At the DFT-r2SCAN level, amorphous Sn40Zn39In21 oxide (remark: a learned potential made the glass) shows a static dielectric constant of 14.337.
According to DFT-HSE06, MgCu2SiSSe3 (P1) (P1 order with 50% unlike pairs) has an energy relative to the Cm order with 67% unlike pairs of 14.56 meV/atom.